At the PBEsol level, Pd$_{3}$PAs (space group Pmm2) shows a cell volume V of 88.39 Å³, a number of formula units Z of 1 and a volume per atom of 17.68 Å³. At the GFN1-xTB (tight binding) level, Mo$_{2}$SSe$_{3}$ (space group P$\bar{3}$m1) (remark: doubtful: it relaxed to a cell whose proportions differ from the given one's by over 8%) shows a cell volume V of 235.6 Å³ and a number of formula units Z of 2.